Simulation summary

Within r2SCAN, a (101)-oriented CaYRh$_2$Ga surface (space group Imm2) (half a layer of Ga termination above Ca) is found to have a work function Φ of 3.0 eV. Within r2SCAN+rVV10, the P4$_2$/nmc ZrO$_2$(101)/R-3m Sb$_2$Te$_3$(0001) interface is found to have a work of separation of 0.38 J/m2, a shortest nearest-neighbour distance across the interface of 2.97 Å and a potential step due to the interface dipole of 0.25 eV. Within BEEF-vdW, on RPBE's structures, the (010) surface of Zr5B6 (space group Cmmm) is found to have a CO adsorption energy (BEEF-vdW) of -3.20 eV. Within PBEsol, Ta$_3$NbW$_2$Ag$_2$ (space group Pmm2) (remark: without LO-TO splitting) is found to have a highest phonon wavenumber at q = 0 (without LO–TO splitting) of 216 cm⁻¹.